Simulation summary

niobium molybdenum oxide NbMo2O6 [P42/mnm, tetragonal] by PBEsol+DMFT → electronic specific heat coefficient 11.241 mJ/(mol K²)
Y-Zr-Fe compound Y3ZrFe8 [R3m, rhombohedral] by r²SCAN → distance to the convex hull 44 meV per atom, cohesive energy per atom 4.63 eV atom⁻¹, density of states at the Fermi level 0.61 per eV per atom, band-structure Sommerfeld coefficient γ_band 17.3 mJ/(mol K²), ρ 6.89 g/cc
Ca-Ag-Au compound CaAgAu2 [Pmmn, orthorhombic] by r²SCAN → distance to the convex hull 63 meV per atom, cohesive energy per atom 3.46 eV atom⁻¹, density of states at the Fermi level 0.28 per eV per atom, band-structure Sommerfeld coefficient γ_band 2.68 mJ/(mol K²), ρ 11.15 g/cc, energy of formation including the spin-orbit interaction -0.496 eV atom⁻¹
Ta-Ir-Rh-Zn compound TaIrRhZn [I-4m2, tetragonal] by PBEsol+DMFT → electronic specific heat coefficient 2.752 mJ/(mol K²)
gallium boride GaB [Im-3, cubic] by PET-MAD, harmonic, on a structure that the potential relaxed and DFT didn't → upper-to-lower edge frequency ratio of the lowest phonon band gap (machine-learning potential, 1 if no gap) 1.24, vibrational zero-point energy calculated with a machine learning force field 76.4 meV per atom, vibrational entropy at 298 K from a machine-learning potential 45.4 J/(mol K)
As2SeTe2 [R-3m, rhombohedral] by r2SCAN+rVV10 → heat capacity at constant volume (50 K) 64.0 J/(mol K), heat capacity at constant volume (100 K) 101.0 J/(mol K), heat capacity at constant volume (200 K) 118.0 J/(mol K), heat capacity at constant volume (298 K) 121.5 J/(mol K), heat capacity at constant volume (600 K) 124.0 J/(mol K), heat capacity at constant volume (1000 K) 124.5 J/(mol K)
Ni-Zn compound Ni2Zn [C2/m, monoclinic] by r²SCAN → distance to the convex hull 38 meV per atom, cohesive energy per atom 3.72 eV atom⁻¹, density of states at the Fermi level 0.65 per eV per atom, band-structure Sommerfeld coefficient γ_band 4.62 mJ/(mol K²), ρ 9.05 g/cc
yttrium cobalt phosphide YCo2P2 [I4/mmm, tetragonal] by PBEsol+DMFT → electronic specific heat coefficient 29.515 mJ/(mol K²)
Sr-Ir-Sn compound Sr3Ir4Sn4 [I-43m, cubic] by r²SCAN → phonon entropy at 50 K 68 J/(mol K), phonon entropy at 100 K 185 J/(mol K), phonon entropy at 200 K 349 J/(mol K), phonon entropy at 298 K 453 J/(mol K), phonon entropy at 600 K 641 J/(mol K), phonon entropy at 1000 K 781 J/(mol K)
vanadium iridium selenide VIr2Se6 [C2/m, monoclinic] by PBEsol+DMFT → electronic specific heat coefficient 41.535 mJ/(mol K²)
strontium chromium nickel phosphide SrCrNiP2 [I-4m2, tetragonal] by PBEsol+DMFT → electronic specific heat coefficient 10.375 mJ/(mol K²)
Ti-Ta-Mn compound TiTa4Mn5 [P4/mmm, tetragonal] by r²SCAN → distance to the convex hull 11 meV per atom, cohesive energy per atom 5.39 eV atom⁻¹, density of states at the Fermi level 0.49 per eV per atom, band-structure Sommerfeld coefficient γ_band 11.6 mJ/(mol K²), ρ 12.49 g/cc, energy of formation including the spin-orbit interaction -0.134 eV atom⁻¹
La-Pt-Ga compound LaPt4Ga6 [P-6m2, hexagonal] by r²SCAN → distance to the convex hull 8 meV per atom, cohesive energy per atom 4.81 eV atom⁻¹, density of states at the Fermi level 0.37 per eV per atom, band-structure Sommerfeld coefficient γ_band 9.7 mJ/(mol K²), ρ 11.68 g/cc, energy of formation including the spin-orbit interaction -0.824 eV atom⁻¹
Pr-Co-Ga compound Pr3Co3Ga [Cmcm, orthorhombic] by r²SCAN → distance to the convex hull 79 meV per atom, density of states at the Fermi level 0.66 per eV per atom, band-structure Sommerfeld coefficient γ_band 10.99 mJ/(mol K²), ρ 7.44 g/cc, net non-4f magnetic moment 0.00 μB per formula unit
Pd-Au-Bi compound Pd3AuBi8 [R-3, rhombohedral] by r2SCAN+rVV10 → distance to the convex hull 18 meV per atom, cohesive energy per atom 3.28 eV atom⁻¹, density of states at the Fermi level 0.39 per eV per atom, band-structure Sommerfeld coefficient γ_band 11.2 mJ/(mol K²), ρ 11.64 g/cc, energy of formation including the spin-orbit interaction -0.125 eV atom⁻¹
melt-quenched amorphous aluminum silicon hafnium oxide (Al0.47Si0.33Hf0.2O1.765) by r2SCAN+rVV10 (remark: a learned potential made the glass) → phonon entropy at room temperature 1.80 k_B per atom, zero-point vibrational energy 90.7 meV per atom
PtV2Si2 [P4/mbm] by PBEsol+DMFT → electronic specific heat coefficient 11.200 mJ/(mol K²)
Mg2Ni2Sn [Immm] by r²SCAN → distance to the convex hull 53 meV per atom, cohesive energy per atom 3.38 eV atom⁻¹, density of states at the Fermi level 0.42 per eV per atom, band-structure Sommerfeld coefficient γ_band 5.00 mJ/(mol K²), ρ 5.72 g/cc, energy of formation including the spin-orbit interaction -0.184 eV atom⁻¹
LaZn2Si2 [I4/mmm] by r²SCAN → distance to the convex hull 33 meV per atom, cohesive energy per atom 3.71 eV atom⁻¹, density of states at the Fermi level 0.35 per eV per atom, band-structure Sommerfeld coefficient γ_band 4.20 mJ/(mol K²), ρ 5.81 g/cc
ordered RuAl0.75Ga0.25 [Im-3m, cubic] by PET-OMAD-S (machine-learned potential) → αV/3 (300 K) 8.835 10⁻⁶/K, Grüneisen constant γ at room temperature 1.928, constant-pressure heat capacity at room temperature 45.74 J/(mol K), entropy S at T = 298.15 K 53.86 J/(mol K)
Fe-Ir-Al compound FeIr2Al4 [P42/mmc, tetragonal] by PBEsol+DMFT → electronic specific heat coefficient 6.531 mJ/(mol K²)
lanthanum niobium nitride La2NbN3 [C2/c, monoclinic] by r²SCAN → distance to the convex hull 21 meV per atom, cohesive energy per atom 6.24 eV atom⁻¹, density of states at the Fermi level 0.19 per eV per atom, band-structure Sommerfeld coefficient γ_band 2.70 mJ/(mol K²), ρ 6.88 g/cc
strontium magnesium oxide Sr3MgO [Pm-3m, cubic] by PBEsol → lowest q = 0 optical phonon frequency ν_opt (minus sign if imaginary) 88.59 cm-1, entropy S at T = 298.15 K 201.50 J/(mol K)
Pd-Ga-Sn compound Pd9GaSn2 [P4/mmm, tetragonal] by r²SCAN → distance to the convex hull 26 meV per atom, cohesive energy per atom 4.33 eV atom⁻¹, density of states at the Fermi level 0.65 per eV per atom, band-structure Sommerfeld coefficient γ_band 18.2 mJ/(mol K²), ρ 11.24 g/cc, energy of formation including the spin-orbit interaction -0.473 eV atom⁻¹
zinc vanadium oxide Zn2V3O8 [C2/m, monoclinic] by r2SCAN+U → phonon entropy at 50 K 13 J/(mol K), phonon entropy at 100 K 53 J/(mol K), phonon entropy at 200 K 150 J/(mol K), phonon entropy at 298 K 237 J/(mol K), phonon entropy at 600 K 429 J/(mol K), phonon entropy at 1000 K 586 J/(mol K)
Y-Pd-Au-Sn compound YPdAuSn [F-43m, cubic] by r²SCAN → distance to the convex hull 83 meV per atom, cohesive energy per atom 4.50 eV atom⁻¹, density of states at the Fermi level 0.34 per eV per atom, band-structure Sommerfeld coefficient γ_band 3.20 mJ/(mol K²), ρ 10.48 g/cc, energy of formation including the spin-orbit interaction -0.778 eV atom⁻¹
Mg-Co compound MgCo [P4/mmm, tetragonal] by PBEsol+DMFT → electronic specific heat coefficient 33.60 mJ/(mol K²)
ordered SrMg0.5Zn1.5Si2 [P-4m2, tetragonal] by r²SCAN → distance to the convex hull 49 meV per atom, cohesive energy per atom 3.16 eV atom⁻¹, density of states at the Fermi level 0.20 per eV per atom, band-structure Sommerfeld coefficient γ_band 2.35 mJ/(mol K²), ρ 4.24 g/cc
LiNd2HO3 [Immm] by r²SCAN → phonon entropy at 50 K 9.1 J/(mol K), phonon entropy at 100 K 34.3 J/(mol K), phonon entropy at 200 K 89.6 J/(mol K), phonon entropy at 298 K 135.1 J/(mol K), phonon entropy at 600 K 235.2 J/(mol K), phonon entropy at 1000 K 318.5 J/(mol K)
yttrium bismuth selenide YBiSe3 [R3m, rhombohedral] by r2SCAN+rVV10 → phonon entropy at 50 K 32.5 J/(mol K), phonon entropy at 100 K 85.0 J/(mol K), phonon entropy at 200 K 159.5 J/(mol K), phonon entropy at 298 K 206.5 J/(mol K), phonon entropy at 600 K 292.5 J/(mol K), phonon entropy at 1000 K 355.5 J/(mol K)
yttrium magnesium oxide Y3MgO [Pm-3m, cubic] by r²SCAN → heat capacity at constant volume (50 K) 31.5 J/(mol K), heat capacity at constant volume (100 K) 73.0 J/(mol K), heat capacity at constant volume (200 K) 106.0 J/(mol K), heat capacity at constant volume (298 K) 115.5 J/(mol K), heat capacity at constant volume (600 K) 122.5 J/(mol K), heat capacity at constant volume (1000 K) 124.0 J/(mol K)
CoFO4S [P-1, triclinic] by r2SCAN+U → heat capacity at constant volume (50 K) 17.5 J/(mol K), heat capacity at constant volume (100 K) 49.7 J/(mol K), heat capacity at constant volume (200 K) 93.1 J/(mol K), heat capacity at constant volume (298 K) 117.6 J/(mol K), heat capacity at constant volume (600 K) 152.6 J/(mol K), heat capacity at constant volume (1000 K) 165.2 J/(mol K)